First-principles data

Calculations on p-type conduction in hexagonal barium platinum zirconium oxide Ba$_{3}$Pt$_{2}$ZrO$_{9}$ (space group P6$_{3}$/mmc) with r²SCAN+SOC yield a S at carrier concentration 1e+18 cm⁻³ and T = 600 K of 774 μV K⁻¹, a S at carrier concentration 1e+19 cm⁻³ and T = 600 K of 576 μV K⁻¹, a S at carrier concentration 1e+20 cm⁻³ and T = 600 K of 378 μV K⁻¹ and a S at carrier concentration 1e+21 cm⁻³ and T = 600 K of 181 μV K⁻¹.
With HSE06+SOC, we obtain for p-type conduction in triclinic C$_{4}$H$_{12}$CaO$_{10}$ (space group P-1) (remark: The holes are so heavy that they may hop rather than move in bands, which the calculation assumes) a S at carrier concentration 1e+18 cm⁻³ and T = 600 K of 738 μV K⁻¹, a S at carrier concentration 1e+19 cm⁻³ and T = 600 K of 539 μV K⁻¹, a S at carrier concentration 1e+20 cm⁻³ and T = 600 K of 340 μV K⁻¹ and a S at carrier concentration 1e+21 cm⁻³ and T = 600 K of 137 μV K⁻¹.
With HSE06+SOC, we obtain for holes in Zn4P6N12Se (space group I-43m) a S at carrier concentration 1e+18 cm⁻³ and T = 600 K of 853 μV K⁻¹, a S at carrier concentration 1e+19 cm⁻³ and T = 600 K of 655 μV K⁻¹, a S at carrier concentration 1e+20 cm⁻³ and T = 600 K of 457 μV K⁻¹ and a S at carrier concentration 1e+21 cm⁻³ and T = 600 K of 260 μV K⁻¹.
Calculations on p-type conduction in monoclinic barium phosphide BaP$_{3}$ (space group C2/m) with r²SCAN+SOC (remark: The undoped crystal's own electrons and holes change the coefficient by 10 μV/K or more up to 10¹⁸ per cm³ at 600 K and up to 10¹⁹ at 900 K, and the second set's often at heavier doping and lower temperature too. Those values, of which some even have their sign reversed, hang on the gap, and on giving electrons and holes the same relaxation time. r2SCAN usually makes a gap too narrow. HSE06 gives these bands a gap of 1.16 eV) yield a S at carrier concentration 1e+18 cm⁻³ and T = 600 K of 694 μV K⁻¹, a S at carrier concentration 1e+19 cm⁻³ and T = 600 K of 515 μV K⁻¹, a S at carrier concentration 1e+20 cm⁻³ and T = 600 K of 321 μV K⁻¹ and a S at carrier concentration 1e+21 cm⁻³ and T = 600 K of 146 μV K⁻¹.